Computed values

At the r²SCAN + spin-orbit coupling level, RbHg2I (Cmcm) shows a valence-band spin splitting Δ_v of 0.00 meV, a valence-band spin-splitting coefficient α of 0.00 eV Å, a conduction-electron spin splitting of 0.00 meV and a spin-splitting parameter α of the conduction band of 0.00 eV Å.
According to DFT (r2SCAN), LuCu4In intermetallic (F-43m) ((001) in-plane biaxial strain of +2.4%) has a mean atomic volume of 15.4 Å3/atom.
At the DFT (r2SCAN) level, the titanium zinc antimonide Ti10ZnSb5 (I422) shows a shear modulus of elasticity of 66.8 GPa, an E-modulus of 170 GPa, a Poisson's ratio ν of 0.27, a theoretical density of 6.64 g/cm^3, a hydrostatic bulk modulus of 124 GPa and a universal anisotropic index of 0.21.
At the DFT (r2SCAN) level, the chromium vanadium selenide Cr2VSe4 (C2/m) shows an energy offset ΔE to the next same-spin valence band of 0.33 eV.